DFT results

Al2Ga3InRb4 [Cm] was studied in PET-OMat-S (machine-learned potential), where its cell volume V equals 656.1 Å³ and its number of formula units Z equals 2. B8Ga2In2Ti7 [Pmn2_1] was studied in DFT-PBEsol, where its cell volume (38 atoms) equals 457.1 Å³ and its volume per atom equals 12.03 Å³. Within DFT-PBEsol, AgInNi4 [P-6m2] is found to have a volume of the conventional unit cell of 78.23 Å³ and a number of formula units Z of 1. Al2GaPbPt12 [I4/mmm] was studied in mBEEF, where its unit cell volume (Z = 2) equals 473.2 Å³ and its volume per atom equals 14.79 Å³. Within DFT (r2SCAN), AgCuF6K2 [P4/mmm] is found to have a unit-cell volume (10 atoms) of 148.1 Å³. Within r²SCAN+D3(BJ), Ca2Pd2Zn [Immm] is found to have a volume of the unit cell (Z = 2) of 207.3 Å³ and a volume per atom of 20.73 Å³. CdLaLi2 [Fm-3m] was studied in DFT-PBE, where its unit cell volume (Z = 4) equals 374.3 Å³ and its volume per atom equals 23.39 Å³. Within r²SCAN+rVV10, W3S2Te2Se2 [Imm2] is found to have a cell volume V of 794.4 Å³ and a number of atoms in the cell of 36. orthorhombic WO2 [Pnma] was studied in DFT (r2SCAN), where its unit-cell volume (Z = 12) equals 391.0 Å³. Within PET-MAD-S 1.6 (machine-learned potential), C2GeSn3 [I-4m2] is found to have a unit cell volume of 235.8 Å³ and a number of formula units Z of 2. Within vdW-DF3-opt2, AuSTe2 [Cm] is found to have a unit cell volume of 204.8 Å³ and a number of formula units Z of 2. Be4SSe3 [Amm2] was studied in DFT-PBEsol, where its unit-cell volume equals 271.0 Å³ and its number of formula units Z equals 2. Within DFT (r2SCAN), Na4Li11Sr8CuSi8O32 [I-4] is found to have a unit cell volume (128 atoms) of 1489 Å³. CsF6HgRb [P3m1] was studied in hybrid DFT (HSE06), where its cell volume V equals 173.5 Å³ and its number of formula units Z equals 1. Within DFT-PBEsol, LaO3Sc [P-3m1] is found to have a unit cell volume (10 atoms) of 134.4 Å³. Within DFT-PBEsol, CNbPTi [R3m] is found to have a unit cell volume (hexagonal axes, Z = 3) of 154.7 Å³. Within r²SCAN+rVV10, LiTi3Te6 [P-3m1] is found to have a cell volume of 258.2 Å³ and a number of atoms in the cell of 10. LiO2 [P21/c] was studied in DFT (r2SCAN), where its volume of the conventional unit cell (12 atoms) equals 115.3 Å³. Within DFT-PBEsol, I4In2Sr [C2/m] is found to have a unit cell volume of 575.1 Å³, a number of formula units Z of 2 and a volume per atom of 41.08 Å³. Within PET-OMat-S (machine-learned potential), IrLaP [I4_1md] is found to have a conventional cell volume of 251.0 Å³ and a number of atoms in the cell of 12. Within hybrid DFT (HSE06), KSrBiF6 [P3] is found to have a conventional cell volume of 138.6 Å³, a number of formula units Z of 1 and a volume per atom of 15.40 Å³. Within r²SCAN+rVV10, PtRb2 [Fm-3m] is found to have a unit-cell volume of 468.5 Å³, a number of formula units Z of 4 and a volume per atom of 39.04 Å³. MoN2NbTi2 [P4mm] was studied in DFT (r2SCAN), where its cell volume equals 74.03 Å³ and its number of atoms in the cell equals 6. ClFHNa [R3m] was studied in PET-MAD-S 1.6+D3(BJ) (machine-learned potential), where its cell volume (hexagonal axes, Z = 3) equals 205.6 Å³. BNb2Sb [P6_3/mmc] was studied in HISS, where its cell volume equals 128.5 Å³ and its number of atoms in the cell equals 8. MgCuP [P-62m] was studied in DFT (r2SCAN), where its conventional cell volume (Z = 3) equals 131.2 Å³. AlBiCo2Nb2 [I-42d] was studied in DFT (r2SCAN), where its unit cell volume equals 409.7 Å³ and its number of atoms in the cell equals 24. BrClH4O2Pb [Cm] was studied in hybrid DFT (HSE06), where its unit-cell volume (18 atoms) equals 365.0 Å³. Within PET-OMat-S (machine-learned potential), Fe2NiPd [P3m1] is found to have a conventional cell volume of 50.47 Å³ and a number of atoms in the cell of 4. Within DFT-PBEsol, BaSi [Cmcm] is found to have a cell volume of 243.7 Å³, a number of formula units Z of 4 and a volume per atom of 30.47 Å³. Within SevenNet-0 (machine-learned potential), Cd2SeTe [P-4m2] is found to have a cell volume V of 132.3 Å³, a number of formula units Z of 1 and a volume per atom of 33.06 Å³. LiHC2O2 [P-1] was studied in r²SCAN+rVV10, where its unit-cell volume (Z = 2) equals 113.8 Å³.